DFT results

We ran PBEsol on In7N2PAs4 (space group Imm2, no. 44) and found that its heat of formation is -0.01 eV atom⁻¹.
We ran r2SCAN on Nd3WO6(BO3) (space group P6_3, no. 173) and found that its root-mean-square displacement of Nd along one axis at 0 K is 0.032 Å, its root-mean-square displacement of W along one axis at 0 K is 0.027 Å, its root-mean-square displacement of B along one axis at 0 K is 0.052 Å and its root-mean-square displacement of O along one axis at 0 K is 0.057 Å.
We ran r2SCAN + spin-orbit coupling on ordered GeSe0.75S0.25 (space group P-1, no. 2) (remark: The undoped crystal's own electrons and holes change the coefficient by 10 μV/K or more up to 10¹⁸ per cm³ at 900 K, and the second set's often at heavier doping and lower temperature too. Those values hang on the gap, and on giving electrons and holes the same relaxation time. r2SCAN usually makes a gap too narrow. HSE06 gives these bands a gap of 1.43 eV) and found that its thermoelectric power of the undoped crystal at 600 K is -556 μV K⁻¹ and its thermoelectric power of the undoped crystal at 900 K is -366 μV K⁻¹.
We ran MACE-MPA-0 (machine-learned potential) on Hf2CoZnGe2 (space group P3m1, no. 156) and found that its heat of formation is -0.48 eV atom⁻¹.
We ran r2SCAN+rVV10 with HSE06 band edges on F replacing Te in ZnAl2Te4 (space group I-4, no. 82) and found that its trap level E_t − E_v (-1/+1) is 1.36 eV and its trap depth E_c − E_t (-1/+1) is 1.08 eV.
We ran PBE0, of the electrons alone, at long wavelengths on ScGa2AlO6 (space group Pna21) and found that its refractive index n is 1.876 and its refractive index anisotropy (Δn) is 0.006.
We ran HSE06 on Fe replacing Si in amorphous Si3N4 (remark: this method missed its lab check in oxides; a learned potential made the glass) and found that its σ[ε_vert(-1→-2) − E_VBM] over sites is 0.30 eV and its σ[ε_vert(-2→-1) − E_VBM] over sites is 0.31 eV.
When fairfieldite (Ca2Mn(PO4)2·2H2O) (for T = 300 K) is calculated with r2SCAN+U, the lattice thermal conductivity is 3.4 W/mK, the lattice thermal conductivity κ_pure of isotopically pure material is 3.4 W/mK, the κ_lat (grain size 100 nm) is 2.8 W/mK, the lattice thermal diffusivity is 1.4 mm²/s, the C_V is 2.43 MJ/(m³ K) and the mode-heat-capacity-weighted average anharmonic linewidth as a percentage of frequency is 2.9.
We ran r2SCAN on Sc2Mg2AuHgZn2 (space group P-4m2) and found that its interband contribution to ε_2 at 0.5 eV is 42, its interband contribution to ε_2 at 0.75 eV is 49, its interband contribution to ε_2 at 1 eV is 45, its interband contribution to ε_2 at 1.25 eV is 30, its interband contribution to ε_2 at 1.5 eV is 15 and its interband contribution to ε_2 at 2 eV is 10.
We ran HSE06 on C13H14N4O3S (space group P-1, no. 2) and found that its calculated VBM–CBM gap is 4.14 eV.
When CuZnGe2O6 (space group C2/c, no. 15) is calculated with r2SCAN+U, the average atomic basin volume of copper from Bader analysis is 9.4 Å³, the average atomic basin volume of zinc from Bader analysis is 8.6 Å³, the average atomic basin volume of germanium from Bader analysis is 7.8 Å³ and the average atomic basin volume of oxygen from Bader analysis is 12.9 Å³.
We ran r2SCAN on Sc4Ti3O12 (space group P1, no. 1) and found that its closest Ti–O contact distance is 1.86 Å and its closest Sc–O contact distance is 2.04 Å.